First-principles data

When In4SnS8 [R3m] is calculated with DFT-r2SCAN, the electron polaron coupling constant α is 0.581, the e⁻ polaron binding energy is 21 meV, the polaron effective mass m*_p (electron) is 0.17 m_0 and the mean polar LO phonon energy is 36 meV.
We ran DFT-r2SCAN on SrSc2O4 [Pnma] and found that its electron polaron coupling constant α is 2.41, its e⁻ polaron binding energy is 191 meV, its polaron effective mass m*_p (electron) is 1.5 m_0, its α_h is 4.16 and its stabilisation energy of the hole polaron is 341 meV.